First-principles data

Q: What does r2SCAN give for SnInLa6 (P4/mmm)?
A: The calculated band gap with spin-orbit coupling is 0.00 eV.

Q: What does SOGGA give for PdIn (Pm-3m) (+2.25% uniaxial strain along [111])?
A: The lowest optical phonon at the zone centre (negative if imaginary) is 132.0 cm⁻¹.

Task: estimate the PBEsol result for Hg2SiSe2S2 (P1) (remark: doubtful).
Answer: hole mass (harmonic mean over directions) 0.278 m_e

Task: estimate the r2SCAN result for LaCu2Zn (P63/mmc).
Answer: field gradient Vzz (La) -4.97 ×10²¹ V/m², field gradient's asymmetry (La) 0.00, quadrupole coupling size (La) 24.7 MHz, highest NQR line (La) 5.30 MHz, field gradient Vzz (Cu) 7.57 ×10²¹ V/m² and field gradient's asymmetry (Cu) 0.00